Calculated properties

compound & symmetry & case & functional & remark & result & expt. \\
\hline
Ca4AsNSe & I4mm & - & DFT-r2SCAN & - & highest polar longitudinal frequency 507 cm-1 & - \\
V2O & P-3m1 & - & DFT-PBEsol & - & volume 10.2 Å³/atom & - \\
SnAlCuSe4 & I-4 & - & r2SCAN+rVV10 & - & mean on site force constant (Cu) 62 N/m; mean on site force constant (Al) 168 N/m; mean on site force constant (Sn) 186 N/m; mean on site force constant (Se) 128 N/m & - \\
(100)-oriented ScCuBaSe3 surface & Cmcm & ScCuBaSe3-terminated, with ScCuBaSe3 beneath, from the bulk band edges & DFT-HSE06 & - & surface electron affinity 3.03 eV & - \\
CuBa2N2 & I4/mmm & neutral O in an interstitial position (O(i)), 25-atom supercell & DFT (LDA) & - & density of states within about 0.4 eV of the Fermi level 0.569 states/eV per atom & - \\
Eu2H2BrCl & P4mm & - & DFT-r2SCAN & - & quadrupole coupling size (Br) 4.33 MHz; highest NQR line (Br) 2.16 MHz; field gradient Vzz (Cl) -1.78 ×10²¹ V/m²; field gradient's asymmetry (Cl) 0.00; quadrupole coupling size (Cl) 3.51 MHz; highest NQR line (Cl) 1.75 MHz & - \\
Ca3YRhO6 & R-3c & - & DFT-r2SCAN & - & bulk modulus 127 GPa & - \\
CrPt3 & P63/mmc & spins parallel & DFT-PBEsol & - & largest spin moment on one atom 2.363 μB; density of states within about 0.4 eV of the Fermi level 1.286 states/eV per atom; spin polarisation near the Fermi level 53.86 % & CrPt3 (Pm-3m): ordered moment = 2.22 μB (for Cr, 300 K, ordered alloy) \\
GaCdSbTe & R3m & - & DFT-r2SCAN & - & formation energy -0.36 eV/atom & - \\
PtCs2Cl3F & Amm2 & - & r2SCAN+rVV10 & - & energy above hull 54 meV/atom; cohesive energy 3.61 eV/atom; density 4.44 g/cm³; formation energy with spin-orbit coupling -1.816 eV/atom & - \\
Sn2GaLa & P4/mmm & - & DFT-r2SCAN & - & resistivity times mean free path along worst axis 20.5 ×10⁻¹⁶ Ω m² & - \\
CuYTeS & P21/c & vacancy on the Te sublattice (VTe) & DD-RSH-CAM & further charges may be stable & transition level above valence band (+2/0) 0.68 eV; transition level below conduction band (+2/0) 0.49 eV & - \\
Pt2Mg3Ba & C2/m & - & DFT-r2SCAN & - & mean Bader charge (Ba) 1.25 e; mean Bader charge (Mg) 1.45 e; mean Bader charge (Pt) -2.80 e & - \\
film of Ni(111) on Zr-terminated CaZrO3(010) & - & - & r2SCAN+rVV10 & this method failed a lab check: a work of adhesion's change between two substrates & work of separation 1.63 J/m²; work of adhesion (at most twice the metal's surface energy) 1.63 J/m²; contact angle 110 degrees & - \\
Pt5Mg2Si & Pbam & - & DFT-r2SCAN & - & width of hyperbolic range 0.00 eV; mean interband ε2 from 800 to 2500 nm 44 & - \\
Co4TiZr & F-43m & - & DFT-r2SCAN & - & Curie temperature 700 K; mean field temperature 1040 K; Curie Weiss temperature 1040 K; magnon bandwidth 755 meV & - \\
Ac2SeH4 & R-3m & - & DFT-PBEsol & - & computed smallest direct gap 2.433 eV & - \\
PtGeS & Pca21 & - & r2SCAN + SOC & The undoped crystal's own electrons and holes change the coefficient by 10 μV/K or more up to 10¹⁸ per cm³ at 900 K, and the second set's often at heavier doping and lower temperature too. Those values hang on the gap, and on giving electrons and holes the same relaxation time. r2SCAN usually makes a gap too narrow. HSE06 gives these bands a gap of 1.39 eV & undoped Seebeck coefficient (a, 600 K) -303 μV/K; undoped Seebeck coefficient (a, 900 K) -192 μV/K; undoped Seebeck coefficient (b, 600 K) -26 μV/K; undoped Seebeck coefficient (b, 900 K) -16 μV/K; undoped Seebeck coefficient (c, 600 K) -456 μV/K; undoped Seebeck coefficient (c, 900 K) -294 μV/K & - \\
In2AsSb & Pmm2 & - & PET-OMAD-S (machine-learned potential) & - & elastic Debye temperature 201.3 K & - \\
La4SiBi2 & I-42d & - & r2SCAN+rVV10 & - & bulk modulus 50 GPa & - \\
Cs2LiInBr6 & R-3m & - & r2SCAN+rVV10 & - & energy above hull 6 meV/atom; cohesive energy 3.11 eV/atom; density 4.50 g/cm³ & - \\
palladium monotelluride (PdTe) & Cmcm & - & DFT-PBEsol & - & density of states within about 0.2 eV of the Fermi level 0.417 states/eV per atom; mean Fermi velocity 5.777 10⁵ m/s; Drude plasma energy (mean over directions) 4.674 eV; resistivity times mean free path, ρλ (mean over directions) 16.45 10⁻¹⁶ Ω m² & - \\
ZrMnSr2Se5 & Cmc21 & - & r2SCAN+rVV10 & - & field gradient Vzz (Mn) 5.00 ×10²¹ V/m²; field gradient's asymmetry (Mn) 0.62; quadrupole coupling size (Mn) 39.9 MHz; highest NQR line (Mn) 11.2 MHz; field gradient Vzz (Zr) -6.54 ×10²¹ V/m²; field gradient's asymmetry (Zr) 0.22 & - \\
magnesium hydrogen selenite (Mg(HSeO3)2) & P21/c & - & DFT-r2SCAN & - & energy above hull 0.0 meV/atom; cohesive energy 3.91 eV/atom; density 3.51 g/cm³ & - \\